{"formula": "F12K2Pb3Th", "sg": "P-6", "case": "element: F", "xc": "PET-MAD, harmonic, at constant volume, on a structure that the potential relaxed and DFT didn't", "constant-volume heat capacity CV at 298 K (MLIP, harmonic approximation) [J/(mol K)]": 416}
{"formula": "Ca2FeMo3O12", "sg": "I41/a", "case": "element: Fe", "xc": "a learned potential, harmonic, at constant volume, on a structure that the potential relaxed and DFT didn't", "constant-volume heat capacity CV at 298 K (MLIP, harmonic approximation) [J/(mol K)]": 337}
{"formula": "HfNi2O5", "sg": "Pbam", "xc": "PET-OMat, harmonic, at constant volume, on a structure that the potential relaxed and DFT didn't", "constant-volume heat capacity CV at 298 K (MLIP, harmonic approximation) [J/(mol K)]": 148.0}
{"formula": "Hf2ZrGeO8", "sg": "I-42m", "xc": "a learned potential, harmonic, at constant volume, on a structure that the potential relaxed and DFT didn't", "constant-volume heat capacity CV at 298 K (MLIP, harmonic approximation) [J/(mol K)]": 216}
{"formula": "Ti3GeN2", "sg": "P63/mmc", "case": "element: Ge, at: M", "xc": "a learned potential, harmonic, at constant volume, on a structure that the potential relaxed and DFT didn't", "constant-volume heat capacity CV at 298 K (MLIP, harmonic approximation) [J/(mol K)]": 117.0}
{"formula": "CrF8Ti", "sg": "P-1", "xc": "PET-OMat, harmonic, at constant volume, on a structure that the potential relaxed and DFT didn't", "constant-volume heat capacity CV at 298 K (MLIP, harmonic approximation) [J/(mol K)]": 201}
{"formula": "Mn3Ti2Zr3", "sg": "P6/mmm", "xc": "PET-OMat, harmonic, at constant volume, on a structure that the potential relaxed and DFT didn't", "constant-volume heat capacity CV at 298 K (MLIP, harmonic approximation) [J/(mol K)]": 187.2}
{"formula": "As3C8Sn3Ta3Ti9", "sg": "Pm", "xc": "a learned potential, harmonic, at constant volume, without any electrons' part, on a structure that the potential relaxed and DFT didn't", "constant-volume heat capacity CV at 298 K (MLIP, harmonic approximation) [J/(mol K)]": 510}
{"formula": "InRhZr", "sg": "P-62m", "xc": "a learned potential, harmonic, at constant volume, without any electrons' part, on a structure that the potential relaxed and DFT didn't", "constant-volume heat capacity CV at 298 K (MLIP, harmonic approximation) [J/(mol K)]": 71.7}
{"formula": "O3W", "sg": "P63/m", "experimental value": "O3W (P21/c): heat capacity 72.8 J/(mol K) (298 K)", "xc": "a learned potential, harmonic, at constant volume, without any electrons' part, on a structure that the potential relaxed and DFT didn't", "constant-volume heat capacity CV at 298 K (MLIP, harmonic approximation) [J/(mol K)]": 71.2}
{"formula": "AsGaO6Ti", "sg": "P21/c", "xc": "PET-MAD, harmonic, at constant volume, on a structure that the potential relaxed and DFT didn't", "constant-volume heat capacity CV at 298 K (MLIP, harmonic approximation) [J/(mol K)]": 159.3}
{"formula": "Au3P2Y", "sg": "C2/m", "xc": "PET-MAD, harmonic, at constant volume, on a structure that the potential relaxed and DFT didn't", "constant-volume heat capacity CV at 298 K (MLIP, harmonic approximation) [J/(mol K)]": 140.4}
{"formula": "Ir2O7W", "sg": "P21", "xc": "PET-OMat, harmonic, at constant volume, on a structure that the potential relaxed and DFT didn't", "constant-volume heat capacity CV at 298 K (MLIP, harmonic approximation) [J/(mol K)]": 181}
{"formula": "CuNb7S16", "sg": "P2/c", "xc": "a learned potential, harmonic, at constant volume, without any electrons' part, on a structure that the potential relaxed and DFT didn't", "constant-volume heat capacity CV at 298 K (MLIP, harmonic approximation) [J/(mol K)]": 523}
{"formula": "Nb2Rh2B3", "sg": "P63/mmc", "xc": "PET-MAD, harmonic, at constant volume, on a structure that the potential relaxed and DFT didn't", "constant-volume heat capacity CV at 298 K (MLIP, harmonic approximation) [J/(mol K)]": 133.0}
{"formula": "B2GeRe2Sc2Ti", "sg": "I4cm", "case": "element: Ge", "xc": "a learned potential, harmonic, at constant volume, on a structure that the potential relaxed and DFT didn't", "constant-volume heat capacity CV at 298 K (MLIP, harmonic approximation) [J/(mol K)]": 167.2}